{"formula": "Mn4FeC2", "sg": "C2", "xc": "r²SCAN", "volume of the conventional unit cell (28 atoms) [Å³]": 285.6}
{"formula": "Zr3Si3N8", "sg": "Pm", "xc": "PET-MAD-S 1.6 (machine-learned potential)", "volume of the conventional unit cell [Å³]": 187.1, "number of formula units Z": 1, "volume per atom [Å³]": 13.36}
{"formula": "ordered HgS0.25Se0.5Te0.25", "sg": "P2/m", "xc": "GGA-PBEsol", "volume of the conventional unit cell (8 atoms) [Å³]": 187.3}
{"formula": "Pb5SnS5Se", "sg": "Pm", "xc": "MS-PBEl", "volume of the conventional unit cell [Å³]": 326.7, "number of formula units Z": 1}
{"formula": "V-phase Sc2AlSi2", "xc": "LDA", "volume of the conventional unit cell (10 atoms) [Å³]": 165.9}
{"formula": "TiSn2Se6", "sg": "C2/m", "xc": "optB88-vdW", "volume of the conventional unit cell [Å³]": 465.5, "number of formula units Z": 2}
{"formula": "BaIrCu2", "sg": "R-3m", "xc": "r2SCAN+rVV10", "volume of the conventional unit cell (hexagonal axes, Z = 3) [Å³]": 254.4}
{"formula": "Pd3AuCu", "sg": "C2/c", "xc": "GGA-PBEsol", "volume of the conventional unit cell [Å³]": 291.7, "number of formula units Z": 4, "volume per atom [Å³]": 14.59}
{"formula": "CuMn2InS4", "sg": "I-42m", "xc": "MACE-MPA-0+D3(BJ) (machine-learned potential)", "volume of the conventional unit cell [Å³]": 335.2, "number of atoms in the cell": 16, "volume per atom [Å³]": 20.95}
{"formula": "Cs2Pt(CN)4Cl2", "sg": "C2/c", "xc": "r²SCAN", "volume of the conventional unit cell (Z = 4) [Å³]": 1211}
{"formula": "indium monophosphide", "sg": "R-3m", "xc": "GGA-PBEsol", "volume of the conventional unit cell (hexagonal axes) [Å³]": 311.5, "number of atoms in the cell": 12}
{"formula": "Pb2GeTe2F2", "sg": "P-4m2", "xc": "SCAN+rVV10", "volume of the conventional unit cell (7 atoms) [Å³]": 176.4}